AgMg2BO4 in I-42m was studied in DFT (PBEsol), where its cell volume V (16 atoms) equals 167.4 Å³.
Within DFT (r2SCAN), Sr3CdO4 in R-3c is found to have a unit cell volume (hexagonal axes) of 793.9 Å³ and a number of atoms in the cell of 48.
Within r2SCAN+rVV10, AgCNO in Cmcm is found to have a volume of the conventional unit cell of 228.8 Å³, a number of formula units Z of 4 and a volume per atom of 14.30 Å³.
Within PET-OMat-S (machine-learned potential), Al4N2PAs in Pm is found to have a unit-cell volume (Z = 1) of 125.6 Å³.
cesium metaborate (CsBO2) in R-3c was studied in r2SCAN+rVV10, where its cell volume V (hexagonal axes, Z = 18) equals 1311 Å³ and its volume per atom equals 18.21 Å³.
Within DFT (r2SCAN), HgGaF4 in P-1 is found to have a unit cell volume (Z = 4) of 361.7 Å³.
CaCu5-type YCu5 was studied in DFT (LDA), where its unit cell volume equals 82.32 Å³, its number of atoms in the cell equals 6 and its volume per atom equals 13.72 Å³.
SrLuCuS3 in Cmcm was studied in DFT (r2SCAN), where its unit cell volume equals 505.2 Å³ and its number of formula units Z equals 4.
Within r2SCAN+rVV10, Cs4Os2OCl10 in Pbca is found to have a unit-cell volume (Z = 4) of 1986 Å³ and a volume per atom of 29.20 Å³.
InCrO2 in R-3m was studied in DFT (PBEsol), where its cell volume V (hexagonal axes) equals 151.6 Å³ and its number of formula units Z equals 3.
FeCoNi4 in Pm was studied in DFT (r2SCAN), where its unit cell volume equals 64.65 Å³ and its number of formula units Z equals 1.
Ru6Al in R-3 was studied in DFT (r2SCAN), where its unit cell volume (hexagonal axes) equals 296.0 Å³ and its number of formula units Z equals 3.
Cu2Sb-type MnGeAl in P4/nmm was studied in HSE12, where its cell volume equals 86.73 Å³ and its number of atoms in the cell equals 6.
Within DFT (r2SCAN), Rh2FeGe in I4/mmm is found to have a volume of the unit cell (8 atoms) of 107.8 Å³.
Within hybrid DFT (HSE06), iron antimonate (FeSbO4) in P2/c is found to have a conventional cell volume (12 atoms) of 147.6 Å³ and a volume per atom of 12.30 Å³.
Within DFT (r2SCAN), GaRhF6 in P-31m is found to have a volume of the conventional unit cell of 112.6 Å³, a number of atoms in the cell of 8 and a volume per atom of 14.07 Å³.
Cu15Au4Ge in P4/mmm was studied in DFT (r2SCAN), where its volume of the conventional unit cell equals 258.0 Å³ and its number of atoms in the cell equals 20.
Within SOGGA11, Ga5N4Sb in R3m is found to have a unit cell volume (hexagonal axes) of 423.6 Å³ and a number of atoms in the cell of 30.
Within optB86b-vdW, Sb8S3 in R-3m is found to have a cell volume (hexagonal axes) of 915.1 Å³ and a number of formula units Z of 3.
Within DFT (r2SCAN), Ti5AlPb2 in I4/mcm is found to have a cell volume V of 593.0 Å³ and a number of formula units Z of 4.
NiCu3Al2 in Cmmm was studied in EAM (force field) (remark: doubtful: it relaxed to a cell whose proportions differ from the given one's by over 8%), where its unit cell volume equals 163.1 Å³ and its number of formula units Z equals 2.
CdSnTeO6 in P312 was studied in r2SCAN+rVV10, where its volume of the conventional unit cell equals 114.8 Å³, its number of formula units Z equals 1 and its volume per atom equals 12.75 Å³.
Within DFT (r2SCAN), A15 niobium-tin in Pm-3n is found to have a unit cell volume of 149.3 Å³ and a number of atoms in the cell of 8.
Be2Al3BS8 in C2 was studied in DFT (r2SCAN), where its unit cell volume equals 498.1 Å³ and its number of formula units Z equals 2.
YScZnIn in P42/mmc was studied in DFT (PBEsol), where its cell volume (8 atoms) equals 175.7 Å³.
TiSi4C5 in P3m1 was studied in DFT (PBE), where its unit cell volume equals 106.1 Å³ and its number of formula units Z equals 1.
CsCuMgAl4Ge4S12 in I-4 was studied in r2SCAN+rVV10, where its unit cell volume (46 atoms) equals 1051 Å³.
TaNiAgAl in F-43m was studied in vdW-DF3-opt1, where its conventional cell volume equals 235.1 Å³, its number of atoms in the cell equals 16 and its volume per atom equals 14.69 Å³.
Within rVV10, GeC2N2S2 in P-1 is found to have a unit-cell volume of 266.2 Å³ and a number of atoms in the cell of 14.
ordered SrTe0.75S0.25 in Pm-3m was studied in DFT (r2SCAN), where its conventional cell volume (8 atoms) equals 283.9 Å³ and its volume per atom equals 35.48 Å³.
Ga4P2AsSb in I-4 was studied in DFT (PBEsol), where its volume of the unit cell equals 361.6 Å³ and its number of atoms in the cell equals 16.
CoPtH6 in R-3 was studied in hybrid DFT (HSE06), where its cell volume (hexagonal axes, Z = 3) equals 173.6 Å³.